Rb3PrTb2Te6 (space group C2/m); r²SCAN+rVV10 shifted to the HSE06 gap (remark: 4f levels left out); computed absorption threshold measured from the band-gap energy: 0.82 eV; direct absorption edge (α = 10 μm⁻¹): 2.86 eV; direct optical absorption coefficient α at λ = 589 nm: 0.00 per μm; photovoltaic efficiency limit of a 0.5 μm film from direct optical transitions: 5.4 %
Na₃GdAt₆ (space group C2, no. 5); r²SCAN+rVV10; energy above the convex hull: 11 meV atom⁻¹; ρ: 6.10 g/cm^3; formation energy per atom including spin-orbit coupling: -1.143 eV atom⁻¹
InTaO₃ (space group C2/m, no. 12), (001) surface; r²SCAN+rVV10 (remark: may be polar); surface energy per unit area: 0.77 J m⁻²
Rb₃Bi₂Br₉ (space group P2₁/c, no. 14); r²SCAN+rVV10; number of electrons in occupied 4p states per Rb atom: 6.0; Rb 4p-band center vs. VBM (occupied states): -9.36 eV; number of electrons in occupied 6s states per Bi atom: 2.0; Bi 6s-band center vs. VBM (occupied states): -9.39 eV; number of electrons in occupied 6p states per Bi atom: 2.0; number of electrons in occupied 4p states per Br atom: 5.5